{"compound": "Ni(NH3)2Cl2", "space_group": "C2/m", "method": "HSE06", "magnitude of the largest Ni magnetic moment within atomic spheres [Bohr magnetons]": 1.66}
{"compound": "BaCaNiF7", "space_group": "P21/c", "method": "HSE06", "magnitude of the largest Ni magnetic moment within atomic spheres [Bohr magnetons]": 0.85}
{"compound": "MnGa2Br6Cl2", "space_group": "C2/m", "method": "HSE06", "magnitude of the largest Mn magnetic moment within atomic spheres [Bohr magnetons]": 4.56}
{"compound": "Bi2NiGeO6", "space_group": "R3", "method": "HSE06", "magnitude of the largest Ni magnetic moment within atomic spheres [Bohr magnetons]": 1.71}